{"compound": "BaSr2CaTe4", "space_group": "P2/m", "system": "Bi substituting for Te (next to 2 Ba, 1 Ca and 3 Sr), 1 in 16", "method": "PBEsol", "remark": "doubtful: the moment doesn't fit the electron count, so bands are partly filled on this k-mesh", "net spin magnetization integrated over the cell [μB]": 0.656, "maximum local spin moment [μB]": 0.272}
{"compound": "wolframite-type gallium orthotantalate", "system": "Ni substituting for Ga, 25% Ni-doped", "method": "AM05", "net spin magnetization integrated over the cell [μB]": 1, "maximum local spin moment [μB]": 0.724}
{"compound": "KThCuS3", "space_group": "Cmcm", "system": "neutral Cu antisite on the S site (5-fold site), periodic cell with 36 atoms", "method": "r2SCAN", "net spin magnetization integrated over the cell [μB]": 1, "maximum local spin moment [μB]": 0.105}
{"compound": "ε-oxovanadium(V) phosphate", "space_group": "Cc", "system": "Si substituting for P, on 1 of 4 sublattice sites", "method": "mTASK", "net spin magnetization integrated over the cell [μB]": 1, "maximum local spin moment [μB]": 0.138}
{"compound": "Mo4S7Se", "space_group": "P3m1", "system": "neutral vacant Mo site (site 4 of 4), periodic cell with 36 atoms", "method": "rev-vdW-DF2", "remark": "doubtful: the moment doesn't fit the electron count, so bands are partly filled on this k-mesh", "net spin magnetization integrated over the cell [μB]": 1.357, "maximum local spin moment [μB]": 0.131}
{"compound": "Cs3SnPSe7", "space_group": "P-1", "system": "neutral vacant Cs site (9-fold site), periodic cell with 24 atoms", "method": "r2SCAN", "net spin magnetization integrated over the cell [μB]": 1, "maximum local spin moment [μB]": 0.203}
{"compound": "In3Al4As5Sb2", "space_group": "Cm", "system": "Pb substituting for In (site 2 of 3), on 1 of 9 sublattice sites", "method": "HSE06", "remark": "doubtful", "net spin magnetization integrated over the cell [μB]": 0.500, "maximum local spin moment [μB]": 0.066}
{"compound": "M-type gadolinium orthotantalate", "system": "F substituting for O (4-fold site), 6.25% F-doped", "method": "PBEsol", "net spin magnetization integrated over the cell [μB]": 27, "maximum local spin moment [μB]": 6.780}
{"compound": "La3Fe5O12", "space_group": "Ia-3d", "system": "Sr substituting for La, on 1 of 12 sublattice sites", "method": "r²SCAN+rVV10", "net spin magnetization integrated over the cell [μB]": 99, "maximum local spin moment [μB]": 4.117}
{"compound": "iron(III) arsenate", "space_group": "P-1", "system": "neutral interstitial Li atom, periodic cell with 36 atoms", "method": "PBEsol", "remark": "doubtful", "net spin magnetization integrated over the cell [μB]": 0.086, "maximum local spin moment [μB]": 3.710}
{"compound": "TlNiGaF6", "space_group": "P312", "system": "neutral interstitial Li atom, periodic cell with 27 atoms", "method": "WC", "net spin magnetization integrated over the cell [μB]": 5, "maximum local spin moment [μB]": 1.475}
{"compound": "magnesium dicarbide", "space_group": "P4_2/mnm", "system": "Ag substituting for Mg, on 1 of 16 sublattice sites", "method": "BLYP", "net spin magnetization integrated over the cell [μB]": 1, "maximum local spin moment [μB]": 0.363}